DFT results

Formula  Space group  Case  Functional  Remark  Result
copper zinc aluminum telluride CuZn<sub>2</sub>AlTe<sub>4</sub>  I-42m  temperature: 300, mass of: Cu, mass: 107.9  Boltzmann equation in r2SCAN+rVV10, with Cu's mass set to 107.9  -  share of the lattice thermal conductivity that is tunnelling between modes at 300 K by the Boltzmann equation in r2SCAN, with one element's mass changed 1.32 %; share of the heat-carrying phonons' scattering that is by four-phonon collisions at 300 K by the Boltzmann equation in r2SCAN, with one element's mass changed 15.0 %; free path beyond which half of the heat is carried at 300 K by the Boltzmann equation in r2SCAN, with one element's mass changed 213.4 nm; lattice thermal conductivity along a at 300 K by the Boltzmann equation in r2SCAN, with one element's mass changed 9.00 W/(m K); lattice thermal conductivity along b at 300 K by the Boltzmann equation in r2SCAN, with one element's mass changed 9.00 W/(m K); lattice thermal conductivity along c at 300 K by the Boltzmann equation in r2SCAN, with one element's mass changed 9.14 W/(m K)
RbNa2AuO2  Pnnm  Li substituting for Na, 1 in 16  HSE06 hybrid DFT  -  calculated widest gap near the Fermi level 3.500 eV; calculated gap between filled and empty levels 3.500 eV
Ba<sub>2</sub>AgZn<sub>3</sub>Ga<sub>4</sub> intermetallic  P-4m2  -  r2SCAN meta-GGA  -  field gradient Vzz (Ba) 2.42 ×10²¹ V/m²; field gradient's asymmetry (Ba) 0.03; quadrupole coupling size (Ba) 13.8 MHz; highest NQR line (Ba) 6.92 MHz; field gradient Vzz (Ag) 3.10 ×10²¹ V/m²; field gradient's asymmetry (Ag) 0.00
natrotantite (Na<sub>2</sub>Ta<sub>4</sub>O<sub>11</sub>)  -  F replacing O (F<sub>O</sub>), 36f lattice site located at 0.03, 0.28, 0.53  r2SCAN with HSE06 band edges  further charges may be stable  zero phonon line (hole capture at charge 0) 4.62 eV; relaxation energy (hole capture at charge 0) 0.66 eV; mean phonon energy (hole capture at charge 0) 84 meV; lower bound on the Huang Rhys factor (hole capture at charge 0) 7.9; classical barrier to nonradiative capture (hole capture at charge 0) 5.94 eV; emission peak if radiative (hole capture at charge 0) 3.96 eV